[r2SCAN+rVV10] monoclinic Al2SeS2 (Cc): net moment per formula unit = 0.00 μB
[hybrid DFT (HSE06)] tetragonal K2MgSiTe4 (I-42m): net moment per formula unit = 0.00 μB
[DFT (r2SCAN)] cubic Pb2YSbO6 (Fm-3m): net moment per formula unit = 0.00 μB
[hybrid DFT (HSE06)] trigonal Sr3NbFe2Se9 (P-3m1) (remark: another spin order may be lower): net moment per formula unit = 9.74 μB